First-principles data

## GaMg₄Y₅ in P4/mmm, No. 123
DFT-r2SCAN results
states at the Fermi level per eV per atom of its element (Y 4d): 1.05
states at the Fermi level per eV per atom of its element (Ga 4s): 0.018
states at the Fermi level per eV per atom of its element (Ga 4p): 0.31

## RhLa₄ in I4₁/amd, No. 141
DFT-r2SCAN results
states at the Fermi level per eV per atom of its element (La 5d): 0.89
states at the Fermi level per eV per atom of its element (La 4f): 0.090
states at the Fermi level per eV per atom of its element (Rh 4d): 0.13

## Al₄Ni₁₅Co in P4/mmm, No. 123
DFT-r2SCAN results
states at the Fermi level per eV per atom of its element (Co 3d): 1.04
states at the Fermi level per eV per atom of its element (Ni 3d): 0.57
states at the Fermi level per eV per atom of its element (Al 3p): 0.14

## SrIrZnSn in R3m
DFT-r2SCAN results
states at the Fermi level per eV per atom of its element (Sr 4d): 0.18
states at the Fermi level per eV per atom of its element (Ir 5d): 0.32
states at the Fermi level per eV per atom of its element (Zn 3d): 0.010
states at the Fermi level per eV per atom of its element (Sn 5s): 0.023
states at the Fermi level per eV per atom of its element (Sn 5p): 0.30

## Sn5AsTe4 in I4/mmm
r2SCAN+rVV10 results
states at the Fermi level per eV per atom of its element (Sn 5s): 0.16
states at the Fermi level per eV per atom of its element (Sn 5p): 0.17
states at the Fermi level per eV per atom of its element (As 4s): 0.031
states at the Fermi level per eV per atom of its element (As 4p): 0.77
states at the Fermi level per eV per atom of its element (Te 5s): 0.019
states at the Fermi level per eV per atom of its element (Te 5p): 0.28

## Cu₃Ir₂Hf₄ in P3̄m1, No. 164
DFT-r2SCAN results
states at the Fermi level per eV per atom of its element (Hf 5d): 0.69
states at the Fermi level per eV per atom of its element (Ir 5d): 0.22
states at the Fermi level per eV per atom of its element (Cu 3d): 0.11

## CuTc₃Ce₂ in C2/m, No. 12
DFT-r2SCAN results
states at the Fermi level per eV per atom of its element (Ce 5d): 0.52
states at the Fermi level per eV per atom of its element (Ce 4f): 1.37
states at the Fermi level per eV per atom of its element (Tc 4d): 0.59
states at the Fermi level per eV per atom of its element (Cu 3d): 0.11

## Ta₂MgN₃ in P6₃/mcm, No. 193
DFT-r2SCAN results
states at the Fermi level per eV per atom of its element (Ta 5d): 0.010
states at the Fermi level per eV per atom of its element (N 2p): 0.001

## Sb₂Po₂Se in R3̄m, No. 166
r2SCAN+rVV10 results
states at the Fermi level per eV per atom of its element (Sb 5s): 0.00
states at the Fermi level per eV per atom of its element (Sb 5p): 0.001
states at the Fermi level per eV per atom of its element (Po 6p): 0.001
states at the Fermi level per eV per atom of its element (Se 4p): 0.001

## Ti6MoAl in R-3m
DFT-r2SCAN results
states at the Fermi level per eV per atom of its element (Ti 3d): 0.89
states at the Fermi level per eV per atom of its element (Mo 4d): 0.61
states at the Fermi level per eV per atom of its element (Al 3p): 0.40

## LaY3P4 in Cmmm
DFT-r2SCAN results
states at the Fermi level per eV per atom of its element (La 5d): 0.065
states at the Fermi level per eV per atom of its element (La 4f): 0.018
states at the Fermi level per eV per atom of its element (Y 4d): 0.056
states at the Fermi level per eV per atom of its element (P 3p): 0.062

## WIrCsO₆ in Imma, No. 74
DFT-r2SCAN results
states at the Fermi level per eV per atom of its element (Ir 5d): 1.46
states at the Fermi level per eV per atom of its element (W 5d): 0.15
states at the Fermi level per eV per atom of its element (O 2p): 0.22

## Ti6CrBi2 in P-62m
DFT-r2SCAN results
states at the Fermi level per eV per atom of its element (Ti 3d): 0.88
states at the Fermi level per eV per atom of its element (Cr 3d): 0.67
states at the Fermi level per eV per atom of its element (Bi 6s): 0.005
states at the Fermi level per eV per atom of its element (Bi 6p): 0.090

## SnNb₆Sb in Pm3̄, No. 200
DFT-r2SCAN results
states at the Fermi level per eV per atom of its element (Nb 4d): 1.28
states at the Fermi level per eV per atom of its element (Sn 5s): 0.030
states at the Fermi level per eV per atom of its element (Sn 5p): 0.26
states at the Fermi level per eV per atom of its element (Sb 5s): 0.024
states at the Fermi level per eV per atom of its element (Sb 5p): 0.15

## RuTa₃ in Immm, No. 71
DFT-r2SCAN results
states at the Fermi level per eV per atom of its element (Ta 5d): 0.44
states at the Fermi level per eV per atom of its element (Ru 4d): 0.23

## ordered Ag₃In₀.₅Ga₀.₅ in R3̄, No. 148
DFT-r2SCAN results
states at the Fermi level per eV per atom of its element (Ag 4d): 0.039
states at the Fermi level per eV per atom of its element (In 5s): 0.095
states at the Fermi level per eV per atom of its element (In 5p): 0.45
states at the Fermi level per eV per atom of its element (Ga 4s): 0.065
states at the Fermi level per eV per atom of its element (Ga 4p): 0.50

## ordered W₀.₇₅Mo₀.₂₅ in Cm, No. 8
DFT-r2SCAN results
states at the Fermi level per eV per atom of its element (W 5d): 0.31
states at the Fermi level per eV per atom of its element (Mo 4d): 0.41

## BiGaIn₃ in P2₁/m, No. 11
r2SCAN+rVV10 results
states at the Fermi level per eV per atom of its element (In 5s): 0.11
states at the Fermi level per eV per atom of its element (In 5p): 0.22
states at the Fermi level per eV per atom of its element (Ga 4s): 0.072
states at the Fermi level per eV per atom of its element (Ga 4p): 0.24
states at the Fermi level per eV per atom of its element (Bi 6s): 0.042
states at the Fermi level per eV per atom of its element (Bi 6p): 0.33

## Nb3Rh2In3 in P-62m
DFT-r2SCAN results
states at the Fermi level per eV per atom of its element (Nb 4d): 0.70
states at the Fermi level per eV per atom of its element (Rh 4d): 0.36
states at the Fermi level per eV per atom of its element (In 5s): 0.033
states at the Fermi level per eV per atom of its element (In 5p): 0.12

## Hf3Pt12Ga in P4/mmm
DFT-r2SCAN results
states at the Fermi level per eV per atom of its element (Hf 5d): 0.052
states at the Fermi level per eV per atom of its element (Pt 5d): 0.34
states at the Fermi level per eV per atom of its element (Ga 4s): 0.015
states at the Fermi level per eV per atom of its element (Ga 4p): 0.063

## Rh₄Mn₃Mg in Pmmm, No. 47
DFT-r2SCAN results
states at the Fermi level per eV per atom of its element (Mn 3d): 0.58
states at the Fermi level per eV per atom of its element (Rh 4d): 0.81

## Ag₂RhBa₄ in C2/m, No. 12
DFT-r2SCAN results
states at the Fermi level per eV per atom of its element (Ba 5d): 0.61
states at the Fermi level per eV per atom of its element (Rh 4d): 0.14
states at the Fermi level per eV per atom of its element (Ag 4d): 0.021

## SnSc₃B in Pm3̄m, No. 221
DFT-r2SCAN results
states at the Fermi level per eV per atom of its element (Sc 3d): 0.31
states at the Fermi level per eV per atom of its element (Sn 5s): 0.001
states at the Fermi level per eV per atom of its element (Sn 5p): 0.024
states at the Fermi level per eV per atom of its element (B 2p): 0.20

## GaV₂Ti in Ama2, No. 40
DFT-r2SCAN results
states at the Fermi level per eV per atom of its element (Ti 3d): 1.14
states at the Fermi level per eV per atom of its element (V 3d): 0.77
states at the Fermi level per eV per atom of its element (Ga 4s): 0.017
states at the Fermi level per eV per atom of its element (Ga 4p): 0.22